[MACE-MPA-0+D3(BJ) (machine-learned potential)] MgHgO2 (space group P3m1, no. 156): cell volume = 58.42 Å³, number of atoms in the cell = 4
[DFT-r2SCAN] Pd6Au5As (space group P4mm): cell volume (12 atoms) = 192.4 Å³
[r²SCAN+D3] LiF (space group Fm-3m): cell volume = 62.08 Å³, number of formula units Z = 4, volume per atom = 7.760 Å³
[r²SCAN+D3(BJ)] HfZr2Se6 (space group R-3): cell volume (hexagonal axes, Z = 3) = 686.2 Å³
[DFT-PBEsol] FeMn3 (space group Pmmm) (remark: doubtful): cell volume (Z = 1) = 40.88 Å³, volume per atom = 10.22 Å³
[vdW-DF-cx] Pb2CdSnTe4 (space group P4/mmm): cell volume (Z = 1) = 257.6 Å³
[LDA+U] Zn4S3Se (space group P3m1): cell volume = 155.5 Å³, number of formula units Z = 1
[DFT-r2SCAN] TiSnO4 (space group I4_1md, no. 109): cell volume (Z = 4) = 270.7 Å³
[CHGNet 0.3.0 (machine-learned potential)] TaW2 (space group Fmmm, no. 69): cell volume (Z = 4) = 201.4 Å³, volume per atom = 16.78 Å³
[GFN1-xTB (tight binding)] SbB7N8 (space group Amm2, no. 38): cell volume = 331.8 Å³, number of atoms in the cell = 32, volume per atom = 10.37 Å³
[DFT-PBE] HfGeO4 (space group Pmmn, no. 59) (remark: doubtful): cell volume (12 atoms) = 147.8 Å³
[DFT-r2SCAN] Sc2NBr (space group P6_3/mmc, no. 194): cell volume = 127.9 Å³, number of formula units Z = 2